{"compound": "orthorhombic CuTa2O6", "space_group": "Pmmm", "system": "at 600 K", "method": "DFT-r2SCAN", "median mean free path of heat-carrying phonons [nm]": 12, "v_median of heat-carrying phonons [km s⁻¹]": 3.3, "median heat-carrier lifetime [ps]": 3.5}
{"compound": "half-Heusler ZrNiGe", "space_group": "F-43m", "method": "r2SCAN+rVV10", "calculated band-gap energy [eV]": 0.82}